CsScHfO4 [P-1], gap: HSE06, wavelength: 589, thickness: 500 by r2SCAN with independent particles and HSE06's gap, at long wavelengths -> long-wave refractive index by independent particles 1.82, long-wave birefringence by independent particles 0.106
K2MgCdBr6 [Pmn21], gap: G0W0, wavelength: 589, thickness: 500 by r2SCAN with independent particles and G0W0's gap, at long wavelengths -> long-wave refractive index by independent particles 1.74, long-wave birefringence by independent particles 0.004
antimony selenoiodide (SbSeI) [P3m1], gap: own, wavelength: 589, thickness: 500 by r2SCAN+D4 with independent particles and r2SCAN+D4's gap, at long wavelengths -> long-wave refractive index by independent particles 3.53, long-wave birefringence by independent particles 0.377
TaNbTe2I2 [Cm], gap: HSE06, wavelength: 1064, thickness: 500 by r2SCAN+rVV10 with independent particles and HSE06's gap, at long wavelengths -> long-wave refractive index by independent particles 3.51, long-wave birefringence by independent particles 0.158
GaTeI [Pnnm], gap: own, wavelength: 2000, thickness: 500 by r2SCAN+rVV10 with independent particles and r2SCAN+rVV10's gap, at long wavelengths -> long-wave refractive index by independent particles 2.73, long-wave birefringence by independent particles 0.224
6H-Ba3SrTa2O9, gap: G0W0, wavelength: 233, thickness: 500 by r2SCAN+rVV10 with independent particles and G0W0's gap, at long wavelengths -> long-wave refractive index by independent particles 1.89, long-wave birefringence by independent particles 0.059
Ba2BiBr [R-3m], gap: own, wavelength: 2000, thickness: 500 by r2SCAN+rVV10 with independent particles and r2SCAN+rVV10's gap, at long wavelengths -> long-wave refractive index by independent particles 2.74, long-wave birefringence by independent particles 0.031
magnesium chromite (MgCr2O4) [Fd-3m], gap: HSE06, wavelength: 589, thickness: 500 by r2SCAN+U with independent particles and HSE06's gap, at long wavelengths -> long-wave refractive index by independent particles 1.98, long-wave birefringence by independent particles 0.002; vs experiment: refractive index = 2 (picrochromite, cubic, at 589 nm)